DFT results

| Formula | Space group | Functional | Result |
|---|---|---|---|
| Bi$_4$Mg$_2$CaBa | Imma, orthorhombic | optPBE-vdW | unit-cell volume 1055 Å³; number of formula units Z 4 |
| In$_2$HfF$_8$ | C2/m, monoclinic | DFT-r2SCAN | unit cell volume (Z = 2) 381.1 Å³ |